According to r²SCAN+U+rVV10 shifted to the HSE06 gap, Cs2VI4Br2 (#2) has a theoretical absorption threshold measured from the band-gap energy of 0.10 eV, a direct absorption onset at α = 10 μm⁻¹ of 1.38 eV, an α_direct at λ = 589 nm of 7.8 per μm and an ideal solar cell efficiency for a 0.5 μm thick absorber with direct absorption only of 29.2 %.

According to r²SCAN+rVV10 shifted to the HSE06 gap, C12H7ClFN3 (#2) has a theoretical absorption threshold measured from the band-gap energy of 0.08 eV, a direct absorption onset at α = 10 μm⁻¹ of 3.39 eV, an α_direct at λ = 589 nm of 0.00 per μm and an ideal solar cell efficiency for a 0.5 μm thick absorber with direct absorption only of 2.1 %.

At the r²SCAN shifted to the HSE06 gap level, SrCuScS3 (#63) shows a theoretical absorption threshold measured from the band-gap energy of 0.66 eV, a direct absorption onset at α = 10 μm⁻¹ of 3.26 eV, an α_direct at λ = 589 nm of 0.00 per μm and an ideal solar cell efficiency for a 0.5 μm thick absorber with direct absorption only of 11.3 %.

At the r²SCAN shifted to the HSE06 gap level, Sr2CrO5 (#12) shows a theoretical absorption threshold measured from the band-gap energy of 0.04 eV, a direct absorption onset at α = 10 μm⁻¹ of 2.85 eV, an α_direct at λ = 589 nm of 0.00 per μm and an ideal solar cell efficiency for a 0.5 μm thick absorber with direct absorption only of 18.1 %.

At the r²SCAN shifted to the HSE06 gap level, ScSi4B18C (#12) shows a theoretical absorption threshold measured from the band-gap energy of 0.28 eV, a direct absorption onset at α = 10 μm⁻¹ of 2.42 eV, an α_direct at λ = 589 nm of 6.5 per μm and an ideal solar cell efficiency for a 0.5 μm thick absorber with direct absorption only of 20.6 %.

According to r²SCAN+rVV10 shifted to the HSE06 gap, NaAgS5 (#13) has a theoretical absorption threshold measured from the band-gap energy of 0.09 eV, a direct absorption onset at α = 10 μm⁻¹ of 3.44 eV, an α_direct at λ = 589 nm of 0.00 per μm and an ideal solar cell efficiency for a 0.5 μm thick absorber with direct absorption only of 13.7 %.

At the r²SCAN shifted to the HSE06 gap level, Sr3MgRe2N6 (#164) shows a theoretical absorption threshold measured from the band-gap energy of 0.23 eV, a direct absorption onset at α = 10 μm⁻¹ of 3.58 eV, an α_direct at λ = 589 nm of 0.00 per μm and an ideal solar cell efficiency for a 0.5 μm thick absorber with direct absorption only of 12.6 %.

According to r²SCAN shifted to the HSE06 gap, KPt2S3 (#166) has a theoretical absorption threshold measured from the band-gap energy of 0.03 eV, a direct absorption onset at α = 10 μm⁻¹ of 2.56 eV, an α_direct at λ = 589 nm of 0.00 per μm and an ideal solar cell efficiency for a 0.5 μm thick absorber with direct absorption only of 19.0 %.

At the r²SCAN+rVV10 shifted to the HSE06 gap level, Cs2RuI2F4 (#12) shows a theoretical absorption threshold measured from the band-gap energy of 0.17 eV, a direct absorption onset at α = 10 μm⁻¹ of 2.70 eV, an α_direct at λ = 589 nm of 0.015 per μm and an ideal solar cell efficiency for a 0.5 μm thick absorber with direct absorption only of 15.0 %.

At the r²SCAN+rVV10 shifted to the HSE06 gap level, Ba6Sn7S20 (C2/c) shows a theoretical absorption threshold measured from the band-gap energy of 0.07 eV, a direct absorption onset at α = 10 μm⁻¹ of 3.45 eV, an α_direct at λ = 589 nm of 0.00 per μm and an ideal solar cell efficiency for a 0.5 μm thick absorber with direct absorption only of 9.2 %.

At the r²SCAN shifted to the HSE06 gap level, LiRuF5 (#15) shows a theoretical absorption threshold measured from the band-gap energy of 0.06 eV, a direct absorption onset at α = 10 μm⁻¹ of 3.66 eV, an α_direct at λ = 589 nm of 0.00 per μm and an ideal solar cell efficiency for a 0.5 μm thick absorber with direct absorption only of 4.2 %.

At the r²SCAN shifted to the HSE06 gap level, α-Cu7PSe6 shows a theoretical absorption threshold measured from the band-gap energy of 0.03 eV, a direct absorption onset at α = 10 μm⁻¹ of 2.18 eV, an α_direct at λ = 589 nm of 9.3 per μm and an ideal solar cell efficiency for a 0.5 μm thick absorber with direct absorption only of 21.3 %.

At the r²SCAN+rVV10 shifted to the HSE06 gap level, KMgSbTe3 (#11) shows a theoretical absorption threshold measured from the band-gap energy of 0.34 eV, a direct absorption onset at α = 10 μm⁻¹ of 2.03 eV and an ideal solar cell efficiency for a 0.5 μm thick absorber with direct absorption only of 20.4 %.

According to r²SCAN+U+rVV10 shifted to the HSE06 gap, Tl2MoI4Cl2 (#2) has a theoretical absorption threshold measured from the band-gap energy of 0.05 eV, a direct absorption onset at α = 10 μm⁻¹ of 0.88 eV and an ideal solar cell efficiency for a 0.5 μm thick absorber with direct absorption only of 18.7 %.

At the r²SCAN shifted to the HSE06 gap level, Ag3ZnF6 (#14) shows a theoretical absorption threshold measured from the band-gap energy of 0.01 eV, a direct absorption onset at α = 10 μm⁻¹ of 1.66 eV, an α_direct at λ = 589 nm of 28 per μm and an ideal solar cell efficiency for a 0.5 μm thick absorber with direct absorption only of 29.2 %.

According to r²SCAN+rVV10 shifted to the HSE06 gap, RbNaCeS3 (#11) has a theoretical absorption threshold measured from the band-gap energy of 0.24 eV, a direct absorption onset at α = 10 μm⁻¹ of 2.63 eV, an α_direct at λ = 589 nm of 0.00 per μm and an ideal solar cell efficiency for a 0.5 μm thick absorber with direct absorption only of 13.1 %.

At the r²SCAN+U shifted to the HSE06 gap level, CuFeTeO6 (#102) shows a theoretical absorption threshold measured from the band-gap energy of 0.16 eV, a direct absorption onset at α = 10 μm⁻¹ of 1.82 eV, an α_direct at λ = 589 nm of 15 per μm and an ideal solar cell efficiency for a 0.5 μm thick absorber with direct absorption only of 24.6 %.